Calculated properties

| formula | space group | theory | remark | result |
|---|---|---|---|---|
| titanium niobium arsenide Ti$_{3}$NbAs$_{2}$ | #107 | r2SCAN meta-GGA | - | net moment per formula unit 0.00 μB |
| tantalum zinc nitride Ta$_{2}$Zn$_{4}$N | #194 | r2SCAN meta-GGA | - | total magnetic moment 0.00 μB per formula unit |
| crednerite CuMnO$_{2}$ | - | r2SCAN+U | - | magnetic moment per formula unit 0.00 μB |
| calcium iron phosphide CaFeP | #187 | DFT (PBE) | another spin order may be lower | total magnetic moment per formula unit 1.77 μB |
| CoGa$_{2}$ intermetallic | #123 | r2SCAN meta-GGA | - | total spin moment 0.07 μB per formula unit |
| Na2UF6 | P321 | PBEsol+U | other calculations of this phase find no net moment | magnetic moment per formula unit 2.00 μB |
| Gd$_{2}$Ni$_{2}$Al intermetallic | #71 | r2SCAN meta-GGA | the magnetic order is undecided | total magnetic moment 0.00 μB/formula unit |
| B$_{3}$In$_{2}$Ir$_{6}$Sb | #189 | r2SCAN meta-GGA | - | total spin moment 0.00 μB/formula unit |